Computed values

| Crystal | Space group | Method | Result |
|---|---|---|---|
| LaNi3PtAl6 | Amm2, orthorhombic | SevenNet-0 (machine-learned potential) | volume of the unit cell 347.3 Å³; number of formula units Z 2 |
| Zr2Co2Sn | Cmmm | DFT (r2SCAN) | unit cell volume (Z = 2) 176.9 Å³; volume per atom 17.69 Å³ |
| Sc3O | R-3c | DFT (r2SCAN) | cell volume (hexagonal axes) 426.5 Å³; number of atoms in the cell 24 |
| Ba2Ta2O7 | Cmcm | DFT (r2SCAN) | conventional cell volume 650.8 Å³; number of formula units Z 4 |
| CdMn2Rh3 | P4/mmm, tetragonal | DFT (r2SCAN) | unit cell volume (6 atoms) 88.31 Å³; volume per atom 14.72 Å³ |
| Ba4Rh3Cu | Pmm2, orthorhombic | DFT (r2SCAN) | unit-cell volume (Z = 1) 241.8 Å³ |
| Mg3Ru2Ag | P4/mmm, tetragonal | BEEF-vdW | volume of the unit cell 101.2 Å³; number of atoms in the cell 6 |
| Cu2CdGeS2Te2 | Fmm2, orthorhombic | SevenNet-l3i5 (machine-learned potential) | conventional cell volume 789.4 Å³; number of atoms in the cell 32; volume per atom 24.67 Å³ |
| SrWO4 | P4/nbm, tetragonal | r2SCAN+rVV10 | cell volume V 171.2 Å³; number of formula units Z 2; volume per atom 14.27 Å³ |
| Ca2MgPd4Sb3 | P-4m2, tetragonal | DFT (r2SCAN) | unit cell volume (10 atoms) 218.1 Å³ |
| β-MoNi4 | - | DFT (r2SCAN) | unit cell volume (10 atoms) 113.2 Å³; volume per atom 11.32 Å³ |
| Eu(OH)3 | P21/m | r2SCAN+rVV10 | unit cell volume 140.1 Å³; number of formula units Z 2; volume per atom 10.01 Å³ |